We ran r2SCAN on Ba4Ru3O10 (space group I4/mmm) and found that its magnetic moment is 6.20 μB per formula unit.

We ran HSE06 on GeReO4 (space group P21/c) and found that its magnetic moment is 0.00 μB per formula unit.

We ran PBE on Sb2O2(SO4) (space group #122) and found that its magnetic moment is 0.00 μB per formula unit.

We ran PBE on V2MoWO8 (space group #1) (remark: doubtful; another spin order may be lower) and found that its magnetic moment is 3.94 μB per formula unit.

We ran r2SCAN+rVV10 on MgNi5As4 (space group #36) and found that its magnetic moment is 0.00 μB per formula unit.

We ran HSEsol on LaSb3Se6 (space group #11) and found that its magnetic moment is 0.00 μB per formula unit.

When CePt3Al5 (space group #62) is calculated with r2SCAN, the magnetic moment is 0.00 μB per formula unit.

When Ag5Al (space group #12) is calculated with r2SCAN, the magnetic moment is 0.00 μB per formula unit.

When Ca2IrNbO6 (space group #14) is calculated with r2SCAN, the magnetic moment is 0.00 μB per formula unit.

We ran vdW-DF3-opt2 on Bi2CdTcO6 (space group #146) and found that its magnetic moment is 0.00 μB per formula unit.

We ran revPBE on TiBiFe2O6 (space group #146) and found that its magnetic moment is 0.13 μB per formula unit.

When WMo2Se2S4 (space group #160) is calculated with HSE06+D3, the magnetic moment is 0.00 μB per formula unit.

We ran PBE+U on K3Na3MnO4 (space group #186) and found that its magnetic moment is 0.00 μB per formula unit.

We ran r2SCAN on Fe2CoGa (space group F-43m) and found that its magnetic moment is 6.35 μB per formula unit.

When MgNi7Hf4O16 (space group #166) is calculated with HSE06 (remark: the magnetic order is undecided), the magnetic moment is 14.0 μB per formula unit.

When EuCo2As2 (space group #139) is calculated with r2SCAN, the magnetic moment is 8.80 μB per formula unit.